Calculated properties

Formula; Symmetry; Method; Remark; Net magnetic moment [μB/formula unit]
CaSn2F9; P1, triclinic; r2SCAN; -; 0.00
Mn4Al3; C2/m, monoclinic; r2SCAN; -; 0.00
ZrMnZn4; F-43m; r2SCAN; -; 1.24
HTeO3; Pna2_1, orthorhombic; r²SCAN+D4; -; 0.00
Co4Pt3Ni; Immm, orthorhombic; HISS; -; 10.09
In2O3; C2/m, monoclinic; HSE06; -; 0.00
AgCuHgSiS4; I-4, tetragonal; r²SCAN+rVV10; -; 0.00
cubic double perovskite Rb2KBiF6; -; PBE; -; 0.00
Sc3Nb2C4; R-3m, rhombohedral; r2SCAN; -; 0.00
Nd2NiSb4; P-4m2, tetragonal; r²SCAN+rVV10; 4f moments left out; 0.00
MnFeCoNi5; Pmm2, orthorhombic; PBE; another spin order may be lower; 10.42
double perovskite Ba2CaTeO6; -; HSE06; -; 0.00
PtCOCl2; P4_2/m, tetragonal; r²SCAN+D4; -; 0.00
Y2Co2Cu; Immm, orthorhombic; v2-sregTM; other calculations of this phase find no net moment; 0.61
iseite (Mn2Mo3O8); -; RPBE; -; 0.00
YCuOBr2; Cmme, orthorhombic; r2SCAN; -; 0.00
Li3TlHg2Te4; I-4m2, tetragonal; r2SCAN; -; 0.00
Ba2Cu2VO5; Cmmm, orthorhombic; r2SCAN; another spin order may be lower; 2.76
DyGaI3Br; P2_1/c, monoclinic; r²SCAN+rVV10; 4f moments left out; 0.00
KAgTe2; P4/nmm, tetragonal; r2SCAN; -; 0.00
PrAuPb; P6_3mc, hexagonal; r2SCAN; "doubtful: the cell isn't fully relaxed; another spin order may be lower"; 2.19
Ba7SrBi16O48; P-31m, trigonal; r2SCAN; -; 0.00
YSiTe3; P-1, triclinic; r2SCAN; -; 0.00
Ni3In; P63/mmc; AM05; other calculations of this phase find no net moment; 0.53
Cd2AsP; P212121; r²SCAN+rVV10; -; 0.00
V6O13; C2/m; LDA; in its own antiferromagnetic order; 0.00
Ag2MnNiO4; C2/c, monoclinic; PBE+U; another spin order may be lower; 2.45
KV2S2O; P4/mmm, tetragonal; r²SCAN+D3(BJ)-ATM; -; 0.00
FeCu3; P4/mmm, tetragonal; PBEsol; -; 0.00
Li5IrO4; C2/m, monoclinic; HSE06; other calculations of this phase find no net moment; 2.0
LiBe2AlSe4; Pc, monoclinic; r2SCAN; -; 0.00
CeNiIn; P-62m, hexagonal; r2SCAN; the magnetic order is undecided; 0.65